DFT results

- triclinic Fe4Ge in P-1, #2: r2SCAN states at the Fermi level 0.39 per eV per atom
- tetragonal Mg2Pd9Cu in P4/mmm, #123: r2SCAN (remark: metallic, and in good metals electrons carry most of the heat) bulk over shear modulus 3.42, longitudinal sound speed 4.63 km/s, transverse sound speed 2.12 km/s, mean sound speed 2.39 km/s, Debye temperature 290 K, minimum lattice thermal conductivity 0.82 W/(m K)
- trigonal AgScSe2 in P-3m1, #164: r²SCANh static dielectric constant 22
- orthorhombic Ba2Pd2In in Fdd2, #43: r2SCAN electrons per atom (filled shells, In 5p) 2.7, band centre from the Fermi level (filled shells, In 5p) -1.75 eV
- monoclinic CuAu3GaAl in P21/m, #11: r2SCAN states at the Fermi level per eV per atom of its element (Cu 3d) 0.084, states at the Fermi level per eV per atom of its element (Au 5d) 0.069, states at the Fermi level per eV per atom of its element (Ga 4s) 0.11, states at the Fermi level per eV per atom of its element (Ga 4p) 0.32, states at the Fermi level per eV per atom of its element (Al 3p) 0.27
- orthorhombic P4Se5 in Pna21, #33, (001)-oriented surface: r²SCAN+D4 surface energy 0.2 J/m2
- gallium nitride–a-Ti0.9Hf0.1O2 interface: r²SCAN with hybrid band edges (remark: a learned potential made the glass; this method failed a lab check: barrier for electrons) electron barrier 0.662 eV
- tetragonal Ta5Ga2Ge in I4/mcm, #140: r2SCAN formation energy -0.3 eV/atom
- PbAt2 in P63mc: HSE06 theoretical band gap 2.1 eV
- hexagonal FeCo3Ni3 in P63/m, #176: r2SCAN largest atomic moment 2.98 μB, magnetisation 1.57 T, size of the spin polarisation at Fermi level 53 %, lead of parallel spins over the best other order 97 meV per magnetic atom
- triclinic NaGeS2 in P-1, #2: HSE06 net magnetic moment 0.0 μB/atom
- cubic Mg3Al2Si3O12 in Ia-3d, #230, oxygen monovacancy, at the chemical potential limit most favorable to the defect: r²SCAN with HSE06 band edges (remark: further charges may be stable) formation energy with Fermi level at valence band top (charge +2) -5.99 eV, formation energy with Fermi level at valence band top (charge +1) -1.87 eV, formation energy with Fermi level at valence band top (charge 0) 1.78 eV
- tetragonal LaHf2Ir2 in I4/mmm, #139: r2SCAN formation energy -0.9 eV/atom
- hexagonal Hf3Ni2PtZn3 in P-62m, #189: r2SCAN electrons per atom (filled shells, Zn 3d) 9.9, band centre from the Fermi level (filled shells, Zn 3d) -7.35 eV
- monoclinic ScAl3N4 in Cm, #8, carbon-for-nitrogen substitution, 2a site at (0.3, 0, 0.29): r²SCAN with HSE06 band edges zero phonon line (electron capture at charge 0) 3.24 eV
- tetragonal titanium trialuminide (001) on top of CrB-type nickel monoboride (010): r²SCAN+rVV10 work of separation 3.34 J/m², shortest distance across 2.36 Å, contact potential -0.72 eV